First-principles data

Formula, Space group, Method, Remark, Result
TiPN3, Cc, DFT-r2SCAN, -, formation enthalpy -1.0 eV per atom
Ti3InN4, Pm-3m, DFT-PBE, doubtful: it includes the strain energy of another functional's geometry, mixing enthalpy with respect to Fm-3m TiN and Fm-3m InN 262.8 meV atom⁻¹
Sr3Pd2O5, Immm, "r2SCAN+rVV10, for the best-conducting or the mean polarisation", -, ħω at interband Im ε = 1 (best-conducting or mean polarization) 1.57 eV
monoclinic dilithium carbonate, -, DFT-PBE, -, magnetization M 0.0 Bohr magnetons per atom
Nb5Ge3, I4/mcm, DFT-r2SCAN, -, formation enthalpy -0.5 eV per atom
PaMnSi2, Pnma, DFT-r2SCAN, -, density ρ 8.41 g/cm³; energy relative to competing phases -11 meV atom⁻¹; cohesion energy 5.27 eV per atom; electronic density of states at the Fermi level N(EF) 0.77 per eV per atom
high-temperature hexagonal cesium trichlorocuprate(II), P63/mmc, DFT-PBE, -, density ρ 3.56 g/cm³; energy relative to competing phases 47 meV atom⁻¹; cohesion energy 2.84 eV per atom; electronic density of states at the Fermi level N(EF) 1.01 per eV per atom
Rb6Po2S, I4/mmm, the RPA on the volume (on PBEsol's orbitals), -, RPA equilibrium volume 47.99 Å3/atom